{"formula": "PtSnS4", "sg": "P-3m1, No. 164", "case": "neutral interstitial H atom, supercell size: 36 atoms, reference: pure elements", "xc": "r²SCAN+D3(BJ)", "defect formation energy [eV]": 0.91}
{"formula": "Si2Te3", "sg": "P1", "xc": "DFT-HSE06", "computed least direct gap [eV]": 2.61, "density [g/cm³]": 3.86, "energy above competing phases [meV/atom]": -39, "experiment": "Si2Te3 (hexagonal, P-31c): band gap 1.89 eV, density 4.5 g/cm³"}
{"formula": "SrLaAgSe2S", "sg": "Cmcm", "case": "holes", "xc": "r²SCAN+SOC", "Seebeck coefficient at 900 K (doping 1e+18 per cm³) [μV/K]": 729, "Seebeck coefficient at 900 K (doping 1e+19 per cm³) [μV/K]": 531, "Seebeck coefficient at 900 K (doping 1e+20 per cm³) [μV/K]": 336, "Seebeck coefficient at 900 K (doping 1e+21 per cm³) [μV/K]": 162}
{"formula": "Zn2Ti3Sc2", "sg": "R3m, No. 160", "xc": "DFT-r2SCAN", "colour CIELAB (L*)": 79, "colour CIELAB (a*)": -2, "colour CIELAB (b*)": 1, "colour CIELAB (C*)": 3}
{"formula": "Zn3BaF9", "sg": "P6/mmm, No. 191", "xc": "DFT-r2SCAN", "computed band gap [eV]": 0.00}
{"formula": "D03-ordered AlFe3", "xc": "B3LYP", "volume [Å³/atom]": 12.8}
{"formula": "Al in place of Ge or Si at the interface of CoSi2(001) on Si0.5Ge0.5(001)", "case": "1.62×10¹⁴ per cm²", "xc": "DFT-HSE06", "remark": "the contact is strongly strained; an idealized interface; the same calculation in r2SCAN failed its lab check", "segregation energy (from the interior of Si0.5Ge0.5) [eV]": -1.05, "segregation energy (from the interior of CoSi2) [eV]": -0.35, "partition energy (inside CoSi2 less inside Si0.5Ge0.5) [eV]": -0.71}
{"formula": "KZnPO4", "sg": "Pna21", "xc": "r²SCAN shifted to the HSE06 gap", "refractive index at long wavelengths": 1.57, "electronic permittivity": 2.46, "refractive index at 589 nm": 1.58, "birefringence at long wavelengths": 0.012, "birefringence at 589 nm": 0.013, "Abbe number": 72}
{"formula": "ZrSe2 on PtSeTe", "xc": "r²SCAN+rVV10 with HSE06 band edges", "remark": "unreliable, as it has next to no gap; this method failed a lab check: barrier for holes", "hole barrier from the lower sheet into the upper [eV]": 0.950}
{"formula": "MnTeMoO6", "sg": "P21212, No. 18", "xc": "DFT-HSE06", "remark": "not the ground state", "net moment [μB/atom]": 0.56}
{"formula": "amorphous Ge3Te2Se5", "xc": "r²SCAN+rVV10", "remark": "a learned potential made the glass", "mean Born charge (Ge) [e]": 2.36, "mean Born charge (Se) [e]": -1.33, "mean Born charge (Te) [e]": -0.24}
{"formula": "Ba2HI2F", "sg": "P-4m2, No. 115", "xc": "r²SCAN+rVV10", "energy of formation [eV/atom]": -2.35}